Sc3CO2 (Immm), (001) surface
functional: r2SCAN
work function φ: 2.66 eV

LaCu5Sn (Pnma), (011) surface
functional: r2SCAN
work function φ: 3.77 eV

CdSnGeAsP (P1), (01-2) surface, top layer Ge, then Sn
functional: r2SCAN
work function φ: 4.50 eV

Ti2AlN (P63/mmc), (10-10) surface
functional: r2SCAN
work function φ: 3.95 eV